DFT results

LuAg2 (I4/mmm); optB86b-vdW; a-axis length: 3.630 Å; lattice constant c: 9.076 Å; vs measured: a = 3.628, c = 9.113 Å (MoSi2 type)
La3CTe (Pnma); PBEsol; G-modulus: 24 GPa; modulus of elasticity: 63 GPa